Computed values

1. platinum digermanide in Pnnm, no. 58: PBEsol unit cell volume (Z = 2) 106.5 Å³
2. ReAlGe in I4mm, no. 107: r²SCAN+rVV10 volume of the unit cell (6 atoms) 84.78 Å³
3. CdHg4S2Se3 in R3m: PBEsol conventional cell volume (hexagonal axes) 818.4 Å³, number of formula units Z 3
4. Cu2BN in R3m, no. 160: r2SCAN unit cell volume (hexagonal axes, Z = 3) 140.3 Å³
5. Al3SbP2 in Cc, no. 9: MACE-MPA-0+D3(BJ) (machine-learned potential) cell volume V (24 atoms) 542.3 Å³
6. Sr2PtAuAl12 in I4/mmm: r2SCAN conventional cell volume (Z = 2) 646.1 Å³
7. C22H24Cd2N10O12S2 in P-1, no. 2: r²SCAN+rVV10 unit cell volume 754.6 Å³, number of formula units Z 1, volume per atom 10.48 Å³
8. V3Co in Pm-3n, no. 223: PBEsol conventional cell volume (8 atoms) 96.73 Å³
9. CrNi2Ga in P4/mmm, no. 123: MACE-MPA-0 (machine-learned potential) unit-cell volume 49.62 Å³, number of atoms in the cell 4, volume per atom 12.41 Å³
10. LaAgNiZn in R3m, no. 160: WC unit cell volume (hexagonal axes, Z = 3) 236.7 Å³
11. Cu2WS5 in C2/m, no. 12: PBEsol unit cell volume 657.5 Å³, number of formula units Z 4, volume per atom 20.55 Å³
12. Zr3Sn3N8 in R-3m: PET-OMat-S (machine-learned potential) unit cell volume (hexagonal axes, Z = 3) 579.5 Å³